Calculated properties

* L12 PdCu3, +0.8% (001) biaxial strain: PBEsol (remark: without LO-TO splitting) highest optical phonon frequency at Γ 250 1/cm
* SiC in Cmmm: r2SCAN+D3(BJ) longest C bond length in the first coordination shell 1.370 Å
* ZnTe, doped with 10^16.75 cm⁻³ As, grown at 750 °C with anion share 0.35: HSE (33% exact exchange) with PBEsol spin-orbit shift EA − EV 0.0481 eV
* TiSiO4 in I-4m2, -1.2% uniaxial strain along [110]: HSE06 calculated bandgap energy 3.62 eV